First-principles data

GGA-PBEsol gives LiBC [P6₃/mmc] (at 6 GPa) (remark: doubtful) a lattice thermal conductivity along the c axis at 300 K of 26.78 W/(m K).